Computed values

rhombohedral Bi2Se3 [R-3m, no. 166]
functional: PBE+D3(BJ)
unit-cell volume (hexagonal axes, 15 atoms): 423.1 Å³
volume per atom: 28.21 Å³

orthorhombic Mg3Se2SnTe2 [Pmmm, no. 47]
functional: DFT-PBEsol
cell volume V (Z = 1): 198.3 Å³
volume per atom: 24.78 Å³

HgS [P42/mnm]
functional: Stillinger-Weber (force field)
unit cell volume (8 atoms): 216.8 Å³
volume per atom: 27.10 Å³

monoclinic AsMg2P3Si2 [C2, no. 5]
functional: DFT-r2SCAN
unit-cell volume (16 atoms): 343.2 Å³
volume per atom: 21.45 Å³

cubic AgCu7 [Fm-3m, no. 225]
functional: EAM (force field)
unit cell volume (32 atoms): 405.3 Å³

tetragonal LiPS4Zn [I-4, no. 82]
functional: DFT-r2SCAN
conventional cell volume: 299.0 Å³
number of atoms in the cell: 14
volume per atom: 21.36 Å³

Nb2NiAs [P21/m]
functional: SG4
unit cell volume (Z = 2): 120.5 Å³

tetragonal C5Cr4 [I4/m, no. 87]
functional: MACE-MPA-0 (machine-learned potential)
cell volume V (Z = 2): 154.7 Å³

rhombohedral N2NaTa [R-3m, no. 166]
functional: SevenNet-0 (machine-learned potential)
unit cell volume (hexagonal axes): 146.7 Å³
number of formula units Z: 3
volume per atom: 12.23 Å³

BiF3 [Pnma]
functional: SevenNet-0+D3(BJ) (machine-learned potential)
unit cell volume: 214.4 Å³
number of atoms in the cell: 16
volume per atom: 13.40 Å³

orthorhombic BaMg2Zn2 [Cmmm, no. 65]
functional: HSE12s
cell volume V: 265.4 Å³
number of atoms in the cell: 10
volume per atom: 26.54 Å³

hexagonal Ag2In3La3Rh [P-62m, no. 189]
functional: PET-OMAD-S (machine-learned potential)
unit cell volume (Z = 1): 217.7 Å³
volume per atom: 24.19 Å³

NdPt3Cd2In3 [Amm2]
functional: DFT-r2SCAN
cell volume V (Z = 2): 380.2 Å³
volume per atom: 21.12 Å³

monoclinic Br8HgTl2 [C2/m, no. 12]
functional: r²SCAN+rVV10
volume of the unit cell: 736.6 Å³
number of atoms in the cell: 22
volume per atom: 33.48 Å³

monoclinic Ge4SiSn5 [Cm, no. 8]
functional: GFN1-xTB (tight binding)
volume of the conventional unit cell: 559.6 Å³
number of formula units Z: 2

cubic SbSc3 [Pm-3n, no. 223]
functional: r²SCAN+D3(BJ)
conventional cell volume: 178.2 Å³
number of formula units Z: 2